{"formula": "Ba2MnF7", "sg": "P21/c", "xc": "r2SCAN+U", "unit cell volume (Z = 4) [Å³]": 605.6}
{"formula": "NaLi2MoO4", "sg": "P-421m, No. 113", "xc": "PBEsol", "unit cell volume [Å³]": 146.0, "number of atoms in the cell": 16}
{"formula": "Al3BN2P2", "sg": "P-4m2", "xc": "optB88-vdW", "conventional cell volume [Å³]": 106.6, "number of formula units Z": 1, "volume per atom [Å³]": 13.33}
{"formula": "Na2Au3Sn", "sg": "R-3m, No. 166", "xc": "r²SCAN", "unit cell volume (hexagonal axes, Z = 3) [Å³]": 384.7}
{"formula": "MgZnBe2Se4", "sg": "I-4, No. 82", "xc": "r2SCANh", "unit-cell volume [Å³]": 329.0, "number of formula units Z": 2}
{"formula": "ZrIr6Ge3Si3", "sg": "P-6m2, No. 187", "xc": "r²SCAN", "unit-cell volume (Z = 1) [Å³]": 198.9, "volume per atom [Å³]": 15.30}
{"formula": "CdAl4As4S", "sg": "R3m", "xc": "SevenNet-l3i5 (machine-learned potential)", "unit-cell volume (hexagonal axes) [Å³]": 719.3, "number of formula units Z": 3}
{"formula": "antifluorite Be2B", "xc": "vdW-DF-cx", "volume of the unit cell (12 atoms) [Å³]": 96.36}
{"formula": "NaCl-type MgSe", "xc": "PBEsol", "unit cell volume (8 atoms) [Å³]": 161.7, "volume per atom [Å³]": 20.21}
{"formula": "In2GaSb3", "sg": "C222, No. 21", "xc": "PBE+D3", "unit-cell volume [Å³]": 810.5, "number of atoms in the cell": 24, "volume per atom [Å³]": 33.77}
{"formula": "Mg3STe2", "sg": "Imm2", "xc": "BEEF-vdW", "unit-cell volume (12 atoms) [Å³]": 365.1}
{"formula": "NaCl-type SnS", "xc": "r2SCAN+rVV10", "conventional cell volume [Å³]": 193.1, "number of atoms in the cell": 8}
{"formula": "Ag2LiPO4", "sg": "I-4, No. 82", "xc": "r²SCAN", "volume of the conventional unit cell [Å³]": 195.2, "number of formula units Z": 2, "volume per atom [Å³]": 12.20}
{"formula": "BaMg3(CO3)4", "sg": "R32, No. 155", "xc": "r²SCAN", "unit cell volume (hexagonal axes, 60 atoms) [Å³]": 654.0}
{"formula": "Sc5Ru4Ga", "sg": "P4/mmm", "xc": "PET-OMat-S (machine-learned potential)", "unit cell volume [Å³]": 170.9, "number of atoms in the cell": 10, "volume per atom [Å³]": 17.09}
{"formula": "In2Ga2AlAs4P", "sg": "Cm", "xc": "r²SCAN", "unit cell volume [Å³]": 487.3, "number of formula units Z": 2}
{"formula": "ScS", "sg": "P63/mmc", "xc": "PBEsol", "cell volume (4 atoms) [Å³]": 69.62, "volume per atom [Å³]": 17.41}
{"formula": "ordered Hf0.2Ti0.8Te2", "sg": "P-3m1, No. 164", "xc": "r2SCAN+rVV10", "unit cell volume [Å³]": 419.1, "number of atoms in the cell": 15, "volume per atom [Å³]": 27.94}
{"formula": "Cd2InSbTe2", "sg": "Imm2, No. 44", "xc": "r2SCAN+rVV10", "cell volume V (12 atoms) [Å³]": 416.6, "volume per atom [Å³]": 34.72}
{"formula": "MnPt4Co2Ni2", "sg": "Immm, No. 71", "xc": "r²SCAN", "volume of the conventional unit cell [Å³]": 240.0, "number of atoms in the cell": 18}
{"formula": "Tl3SbO3", "sg": "R3m, No. 160", "xc": "PBE", "volume of the unit cell (hexagonal axes, 21 atoms) [Å³]": 494.2}
{"formula": "KBiO3", "sg": "Cmcm, No. 63", "xc": "HSE06", "volume of the conventional unit cell [Å³]": 303.0, "number of formula units Z": 4}
{"formula": "Hf5ZrGa2N2", "sg": "Cm", "xc": "PBE", "cell volume V (20 atoms) [Å³]": 335.4}
{"formula": "Hf2NiPdCu2In2", "sg": "P-4m2, No. 115", "xc": "r²SCAN", "unit cell volume (Z = 1) [Å³]": 129.4}